First-principles data

When intermetallic Pt2HfAl (P6_3/mmc, hexagonal) is calculated with r²SCAN, the ratio of absorption cross-section to particle volume for a small sphere suspended in water at wavelengths of 400 to 700 nm is 11 μm²/μm³ and the ratio of absorption cross-section to particle volume for a small sphere suspended in water at wavelengths of 700 to 1350 nm is 6.8 μm²/μm³.

When intermetallic Pd8GaAl2 (Immm, orthorhombic) is calculated with r²SCAN, the ratio of absorption cross-section to particle volume for a small sphere suspended in water at wavelengths of 400 to 700 nm is 18 μm²/μm³ and the ratio of absorption cross-section to particle volume for a small sphere suspended in water at wavelengths of 700 to 1350 nm is 4.8 μm²/μm³.

We ran r²SCAN on intermetallic Sc4Rh2CuAg (R-3m, rhombohedral) and found that its ratio of absorption cross-section to particle volume for a small sphere suspended in water at wavelengths of 400 to 700 nm is 22 μm²/μm³ and its ratio of absorption cross-section to particle volume for a small sphere suspended in water at wavelengths of 700 to 1350 nm is 8.7 μm²/μm³.

We ran r²SCAN on intermetallic Pt2CuSn (Pmmn, orthorhombic) and found that its ratio of absorption cross-section to particle volume for a small sphere suspended in water at wavelengths of 400 to 700 nm is 21 μm²/μm³ and its ratio of absorption cross-section to particle volume for a small sphere suspended in water at wavelengths of 700 to 1350 nm is 6.5 μm²/μm³.

When neodymium nickel carbide (NdNiC2) (Amm2, orthorhombic) is calculated with r²SCAN, the ratio of absorption cross-section to particle volume for a small sphere suspended in water at wavelengths of 400 to 700 nm is 15 μm²/μm³ and the ratio of absorption cross-section to particle volume for a small sphere suspended in water at wavelengths of 700 to 1350 nm is 6.6 μm²/μm³.

When intermetallic Y2Pd3Zn (P6_3/mmc, hexagonal) is calculated with r²SCAN, the ratio of absorption cross-section to particle volume for a small sphere suspended in water at wavelengths of 400 to 700 nm is 17 μm²/μm³ and the ratio of absorption cross-section to particle volume for a small sphere suspended in water at wavelengths of 700 to 1350 nm is 5.3 μm²/μm³.

When Mg4PdAu3 (R-3m) is calculated with r²SCAN, the ratio of absorption cross-section to particle volume for a small sphere suspended in water at wavelengths of 400 to 700 nm is 13 μm²/μm³ and the ratio of absorption cross-section to particle volume for a small sphere suspended in water at wavelengths of 700 to 1350 nm is 2.3 μm²/μm³.

We ran r2SCAN+rVV10 on TlMo3Se3 (P63/m) and found that its ratio of absorption cross-section to particle volume for a small sphere suspended in water at wavelengths of 400 to 700 nm is 5.6 μm²/μm³ and its ratio of absorption cross-section to particle volume for a small sphere suspended in water at wavelengths of 700 to 1350 nm is 0.95 μm²/μm³.

We ran r²SCAN on intermetallic YTaIr2Al (I-4m2, tetragonal) and found that its ratio of absorption cross-section to particle volume for a small sphere suspended in water at wavelengths of 400 to 700 nm is 14 μm²/μm³ and its ratio of absorption cross-section to particle volume for a small sphere suspended in water at wavelengths of 700 to 1350 nm is 6.6 μm²/μm³.

When intermetallic TiFeIr4Zn2 (P4/mmm, tetragonal) is calculated with r²SCAN, the ratio of absorption cross-section to particle volume for a small sphere suspended in water at wavelengths of 400 to 700 nm is 7.6 μm²/μm³ and the ratio of absorption cross-section to particle volume for a small sphere suspended in water at wavelengths of 700 to 1350 nm is 2.5 μm²/μm³.

When intermetallic Sc5Cu2 (C2/c, monoclinic) is calculated with r²SCAN, the ratio of absorption cross-section to particle volume for a small sphere suspended in water at wavelengths of 400 to 700 nm is 20 μm²/μm³ and the ratio of absorption cross-section to particle volume for a small sphere suspended in water at wavelengths of 700 to 1350 nm is 5.1 μm²/μm³.

We ran r²SCAN on Ca2Pd3AuSi4 (P-4m2) and found that its ratio of absorption cross-section to particle volume for a small sphere suspended in water at wavelengths of 400 to 700 nm is 29 μm²/μm³ and its ratio of absorption cross-section to particle volume for a small sphere suspended in water at wavelengths of 700 to 1350 nm is 6.0 μm²/μm³.